Computed values

We ran optB88-vdW on SiSe₂ in P-3m1 and found that its cell volume V (Z = 1) is 67.23 Å³. We ran PBEsol on cesium rubidium tin iodide (CsRbSnI₆) in I-4m2 and found that its cell volume (Z = 2) is 761.5 Å³. When Pd₃S₄Cl₂ in C2/m is calculated with rev-vdW-DF2, the unit cell volume is 367.7 Å³ and the number of formula units Z is 2. We ran HSEsol on lanthanum iron germanide (LaFe₂Ge₂) in I4/mmm and found that its unit cell volume is 165.2 Å³, its number of atoms in the cell is 10 and its volume per atom is 16.52 Å³. We ran PBE+D3(BJ) on lanthanum telluride (LaTe₂) in Pa-3 and found that its unit-cell volume (12 atoms) is 455.0 Å³. We ran PET-OMat-S (machine-learned potential) on the Sr-Pd-Zn-Ga compound SrPdZnGa₂ in I-4m2 and found that its cell volume V is 208.5 Å³ and its number of atoms in the cell is 10. We ran r2SCAN+SOC on the Au-Pd-Al compound AuPd₂Al₄ in Cmmm and found that its cell volume V (Z = 2) is 221.9 Å³. When Ga₂GeSiO₇ in Cm is calculated with SevenNet-0+D3(BJ) (machine-learned potential), the unit cell volume is 241.7 Å³, the number of formula units Z is 2 and the volume per atom is 10.99 Å³.